Calculations on Sm3MnGaS7 in P63 with r2SCAN yield a constant-volume specific heat (Cv, 298 K) of 0.344 J g⁻¹ K⁻¹.
With PBEsol+DMFT at 600 K, we obtain for hollandite-type KV₄O₈ a magnetic-ion PDOS normalized to the total DOS at the poorer DMFT gap edge (0 when the gap is absent or determined by a wide band) of 0.00 %.
Calculations on K substituting for Ba (K_Ba) in Ba₂Mg₃F₁₀ in C2/m, No. 12 (most favourable growth environment for this defect, position 4i, (x, y, z) = (0.11, 0, 0.72)) with r2SCAN with HSE06 band edges (remark: further charges may be stable) yield a formation energy ΔEf with the Fermi level at the center of the bandgap of -1.61 eV.
Calculations on the rhombohedral Al₂O₃(0001)/trigonal HfS₂(0001) heterojunction with r2SCAN+rVV10 with HSE06 band edges yield a valence band discontinuity ΔEv (positive if higher in Al₂O₃) of -0.64 eV and a conduction band discontinuity ΔEc (positive if higher in Al₂O₃) of 5.71 eV.
With r2SCAN with HSE06 band edges, we obtain for Zr on Sc's site in Ba3Sc4O9 in R-3m (site 6c at 0 0 0.16, in the growth that favours it most) a formation energy in the +1 charge state with the Fermi level at the valence band maximum of -3.64 eV and a formation energy in the -1 charge state with the Fermi level at the valence band maximum of 5.26 eV.
With r2SCAN, we obtain for Mn in Cmcm, No. 63 an avg. Bader vol. (Mn) of 15.0 Å³.
Calculations on SrZn₂P₂ in P3̄m1, No. 164 with r2SCAN+rVV10 yield a formation energy of -0.84 eV atom⁻¹.
Calculations on HfMnRuPt in F4̄3m, No. 216 with r2SCAN yield a size of the spin moment per manganese atom with spin-orbit interaction included of 4.09 μB, a size of the spin moment per ruthenium atom with spin-orbit interaction included of 0.57 μB, a size of the spin moment per platinum atom with spin-orbit interaction included of 0.24 μB and a net spin moment with SOC of 4.92 μB per formula unit.